With r²SCAN, we obtain for CuMg2O3 (C2/m) (calculated at 600 K) an intragranular κ_lat along the a axis (grain size 100 nm) of 5.5 W m-1 K-1, a κ_L along b in a single 100 nm grain of 5.8 W m-1 K-1 and a grain-interior phonon thermal conductivity parallel to c at 100 nm grain size of 5.3 W m-1 K-1.
Calculations on Zn2Ni3SbO8 (R-3m) with r2SCAN+U (remark: metallic, and in good metals electrons carry most of the heat) yield a K/G of 2.48, a longitudinal sound velocity v_L of 6.58 km/s, a transverse sound velocity of 3.37 km/s, an average sound velocity of 3.77 km/s, a Debye temperature θ_D of 509 K and a theoretical minimum κ_L of 1.5 W m-1 K-1.